First-principles data

MgGa$_2$Se$_4$ (P-42m, tetragonal) was studied in PBEsol, where its volume of the conventional unit cell equals 173.9 Å³ and its number of atoms in the cell equals 7.
ThSbTe (P4/nmm, tetragonal) was studied in r2SCAN+rVV10, where its volume of the conventional unit cell equals 178.9 Å³ and its number of atoms in the cell equals 6.
Within PBEsol, SnGeSi$_2$O$_8$ (Pmmm, orthorhombic) is found to have a volume of the conventional unit cell of 112.3 Å³ and a number of formula units Z of 1.
sudovikovite (PtSe$_2$) was studied in r2SCAN+rVV10, where its volume of the conventional unit cell equals 63.48 Å³ and its number of atoms in the cell equals 3.
Sr$_2$Mg$_2$ZnHg$_3$Si$_4$ (P1, triclinic) was studied in PBEsol, where its volume of the conventional unit cell equals 511.0 Å³ and its number of formula units Z equals 2.
Within MACE-MPA-0 (machine-learned potential), Pd3NiS4 (P42/m) is found to have a volume of the conventional unit cell (Z = 2) of 277.8 Å³.
F (I4/m, tetragonal) was studied in HSE06+D3 (remark: doubtful: two programs disagree under rVV10), where its volume of the conventional unit cell equals 280.8 Å³, its number of atoms in the cell equals 16 and its volume per atom equals 17.55 Å³.
zinc-blende AlAs was studied in PBEsol, where its volume of the conventional unit cell (8 atoms) equals 183.4 Å³.